First-principles data

crystal  space group  system  measured  method  remark  result
NpCu2Si2  I4/mmm  no spin  -  r2SCAN meta-GGA  -  mass per unit volume 9.19 g/cm^3; cohesive energy per atom 4.37 eV per atom; D(EF) 1.71 per eV per atom
ThCr2Si2-type SrCo2Si2  -  -  -  r2SCAN meta-GGA  -  total magnetic moment per atom 0.00 μB per atom
Li5VSi2O9  P1  -  -  r2SCAN meta-GGA  -  high-frequency dielectric constant ε∞ (r2SCAN) 2.75
lithium peroxide (Li2O2)  P-1  -  -  r2SCAN meta-GGA  -  total magnetic moment per atom 0.00 μB per atom
Hg3B2O6  R-3c  freestanding sheet, 1-layer slab  -  DFT-LDA  -  conduction band minimum below the vacuum level 2.95 eV
chromium diantimonide (CrSb2)  Pnnm  (001) face, 7.8 Å slab  -  DFT (PBE)  not the ground state  electronic density of states near the Fermi level (within about 0.2 eV) 0.538 states/eV per atom; DOS spin polarization near EF 44.74 %; max. atomic spin moment ms 4.103 μ_B
Pd2AlI2  R-3m  -  -  rev-vdW-DF2  -  computed band-gap energy 0.00 eV
Ruddlesden–Popper Na2Gd2Ti3O10  -  -  -  r2SCAN meta-GGA  -  mass per unit volume 5.40 g/cm^3; cohesive energy per atom 6.31 eV per atom
CdHgTe2  P-4m2  -  -  r²SCAN+D3(BJ)  doubtful: it includes the strain energy of another functional's geometry  mixing enthalpy with respect to F-43m CdTe and F-43m HgTe 4.931 meV atom⁻¹
Ba3Ir2Ga  P63/mmc  -  -  r2SCAN meta-GGA  -  enthalpy of formation -0.42 eV per atom
B2NP  P-4m2  -  -  DFT (PBE)  -  enthalpy of formation -0.29 eV per atom
HfTi2N3  P-3m1  -  -  r2SCAN meta-GGA  -  phonon resistivity ρph perpendicular to c at room temperature 24.14 uOhm cm; phonon-induced electrical resistivity in the c direction at room temperature 23.45 uOhm cm; total EPC strength λ 0.790; electronic MFP λe (T = 300 K) 3.635 nm
Ga-doped Ge (10^20.16 cm⁻³) grown at 900 °C  -  -  -  Ours   (r²SCAN)  -  log10 p (cm^-3) 20.16; acceptor energy level 0.00847 eV
bcc indium  -  (110) face, 10.8 Å slab  -  optB88-vdW  doubtful  electronic density of states near the Fermi level (within about 0.2 eV) 0.490 states/eV per atom
anatase TiO2  I41/amd  at 2.5 GPa  TiO2 (anatase, I41/amd) at ambient pressure: electron mass = 1 m_e (approximate)  DFT (PBE)  -  CBM effective mass 0.60 mₑ
L12 YPd3  -  -  -  PET-OMAD-S (machine-learned potential)  without LO-TO splitting  maximum zone-center phonon frequency (no LO-TO splitting) 192 cm⁻¹
VNbCN  P3m1  -  -  PET-MAD-S 1.6 (machine-learned potential)  -  bulk modulus 267 GPa
Na6(CN2)2ClF  P-3m1  -  -  HSE06 hybrid DFT  -  enthalpy of formation -0.90 eV per atom
L12 trinickel silicide  -  -1.6% strain applied along the [111] axis  -  DFT (PBE)  doubtful  electronic density of states near the Fermi level (within about 0.2 eV) 0.474 states/eV per atom
magnesium acetylide (MgC2)  I4/mmm  -  -  DFT (PBE)  -  mean atomic volume 12.4 Å³ per atom
calcium zirconium borate (CaZr(BO3)2)  R-3  -  -  DD-r²SCANH with spin-orbit coupling  -  computed band-gap energy 8.02 eV
lanthanum dysprosium oxide (LaDyO3)  P3m1  -  -  PET-OMat, quasi-harmonic to first order, on a structure that the potential relaxed and DFT didn't  -  αL (directional avg., 300 K, ML potential) 12.8 ppm/°C; mean linear thermal expansion coefficient from 300 to 1000 K predicted by a machine-learning potential 13.8 ppm/°C; mean Grüneisen constant at room temperature using a machine-learned force field 1.87; (∂P/∂T)_V at room temperature from a machine-learned interatomic potential 4.33 MPa/K; linear thermal expansion coefficient along the a axis at room temperature from a machine-learning potential 10.8 ppm/°C; MLIP-predicted axial thermal expansion coefficient αb at room temperature 10.8 ppm/°C
Ti2TcAl  Fm-3m  -  -  PBEsol, quasi-harmonic to first order  -  PBEsol coefficient of linear thermal expansion (CLTE) at room temperature, averaged over the three axes 8.4 ppm/°C; average αL (PBEsol, 300–1000 K) 9.1 ppm/°C; Grüneisen γ (PBEsol, 300 K) 1.68
Ge8S4TeSe3  Cm  -  -  GLLB-SC  -  hole effective mass (harmonic mean over directions) 0.331 mₑ
ZrTaC2  P4/mmm  -  -  SCAN  -  electronic density of states near the Fermi level (within about 0.2 eV) 0.266 states/eV per atom; average vF 8.060 10⁵ m/s
cubic Laves phase LuAl2  -  -  -  DFT (PBEsol)  -  mean atomic volume 18.9 Å³ per atom
TlGeIBr2  Cm  -  -  HSE06 with spin-orbit coupling  -  fraction of the CBM spin texture along a single axis (HSE06) 54 %; spin splitting at the bottom of the conduction band with the HSE06 hybrid functional 101 meV; HSE06 band-gap energy (SOC included) 0.96 eV; fraction of the valence-band-edge spin texture along a single axis (HSE06) 54 %; spin splitting at the top of the valence band with the HSE06 hybrid functional 3 meV
tellurium dichloride (TeCl2)  Pnn2  -  -  r²SCAN+D4  -  main component Vzz of the chlorine EFG tensor 23.55 10²¹ V/m²; EFG asymmetry parameter η at Cl 0.59; chlorine-35 nuclear quadrupole resonance (NQR) frequency 24.57 MHz; ³⁵Cl quadrupolar coupling constant CQ 46.52 MHz
CoMnO(PO4)  C2/c  -  -  r2SCAN meta-GGA  -  maximal altermagnetic spin-splitting energy 0.24 eV; average altermagnetic spin splitting 0.042 eV; E(lowest non-altermagnetic order) − E(lowest altermagnetic order) 1.6 meV per magnetic atom
LaLu5RhAg3  P4mm  -  -  r2SCAN meta-GGA  -  enthalpy of formation -0.36 eV per atom
MgCoAs  P4/nmm  -  -  r2SCAN meta-GGA  -  largest local moment 1.08 μ_B; magnetisation μ0M 0.00 T; Fermi-level spin polarization magnitude 0.0 %; energy gain of the FM state over the most stable alternative spin configuration -18 meV per magnetic atom
full-Heusler HfNi2Sn  -  -  Debye temperature = 280 K (Heusler)  DFT (PBEsol)  -  elastic stiffness constant C44 83.24 GPa; ν_VRH 0.355; longitudinal sound speed in the polycrystalline material 4.607 km/s; vt (polycrystal) 2.183 km/s; elastic-constant Debye temperature TD 297.6 K